compound & symmetry & method & B$_{0}$ [GPa] \\
\hline
Cr-Ni compound CrNi$_{8}$ & No. 139 & MEAM (force field) & 186 \\
chromium silicide Cr$_{3}$Si & No. 223 & B3LYP & 86 \\